Computed values

[r²SCAN] LaVSn₃ in P6₃/mmc, No. 194: largest spin moment within a sphere = 2.01 μB, mean spin splitting in the top 1 eV of filled states = 0.053 eV, mean spin splitting in the bottom 1 eV of empty states = 0.050 eV, largest spin polarisation of a current = 0.0 %, best other order less best altermagnet = 74 meV per magnetic atom
[r2SCAN+U] KTl₄Np₃O₁₂ in I4/mmm, No. 139: largest spin moment within a sphere = 0.89 μB, mean spin splitting in the top 1 eV of filled states = 0.024 eV, mean spin splitting in the bottom 1 eV of empty states = 0.018 eV, best other order less best altermagnet = 0.0 meV per magnetic atom
[r²SCAN] CaRuF₅ in C2/c, No. 15: largest spin moment within a sphere = 0.63 μB, best other order less best altermagnet = -0.2 meV per magnetic atom
[r2SCAN+U+rVV10] CsAgCo₂Cl₆ in C2/c, No. 15: largest spin moment within a sphere = 2.57 μB, best other order less best altermagnet = -0.3 meV per magnetic atom